Computed values

When K4CdAsP (R3m) (on the lattice of K4ZnAsP) is calculated with GGA-PBEsol, the directional harmonic mean hole mass ⟨1/m_h*⟩⁻¹ is 1.839 m₀. When Ca3HgF8 (Pm-3m) is calculated with r²SCAN, the directional harmonic mean hole mass ⟨1/m_h*⟩⁻¹ is 2.336 m₀, the max. Γ phonon freq. (computed cell) is 400.3 1/cm and the CaF2–HgF2 mixing energy (Fm-3m endmembers as reference) is 1.718 meV/atom.